- ScPd5Al4 in P4/mmm: DFT-HSE06 unit cell volume (Z = 1) 149.2 Å³
- Ag1 Ba1 Cl6 in R-3m: PET-MAD-S 1.6 (machine-learned potential) unit cell volume (hexagonal axes) 630.5 Å³, number of formula units Z 3
- InTe3 in Im-3: DFT-r2SCAN unit cell volume (Z = 8) 1233 Å³
- C3 Ge2 Pb1 Si3 Sn3 in Cm: DFT-PBE unit cell volume 493.7 Å³, number of formula units Z 2, volume per atom 20.57 Å³
- Nb1 O3 Y1 in P2<sub>1</sub>: DFT-r2SCAN unit cell volume (Z = 4) 252.8 Å³, volume per atom 12.64 Å³
- Cd1 Pd2 Y1 in Fm-3m: DFT-PBE unit cell volume 313.0 Å³, number of formula units Z 4
- As1 Cu1 Ge1 Hf1 in P4/nmm: DFT-r2SCAN unit cell volume 130.5 Å³, number of atoms in the cell 8
- O13 Te4 V2 in P2<sub>1</sub>/c: r2SCAN+D4 unit cell volume 1126 Å³, number of atoms in the cell 76
- Ni3 O6 Te1 in R3: DFT-r2SCAN unit cell volume (hexagonal axes, Z = 3) 310.2 Å³, volume per atom 10.34 Å³
- B2 NiAl in Pm-3m: DFT-PBE unit cell volume (2 atoms) 24.29 Å³
- Ca1 N6 in Fddd: SevenNet-0 (machine-learned potential) unit cell volume (Z = 8) 767.4 Å³
- Dy3 Ga3 Ni2 in Cmcm: DFT-r2SCAN unit cell volume (Z = 4) 614.1 Å³, volume per atom 19.19 Å³
- B2 Pt1 in Pmmn: DFT-r2SCAN unit cell volume 59.87 Å³, number of formula units Z 2
- C1 Ti6 in Cmmm: HSE12 unit cell volume 216.0 Å³, number of formula units Z 2
- Ba2 S3 in P-1: DFT-r2SCAN unit cell volume (5 atoms) 150.7 Å³
- O1 S5 W2 in C2/m: DFT-r2SCAN unit cell volume 431.6 Å³, number of atoms in the cell 16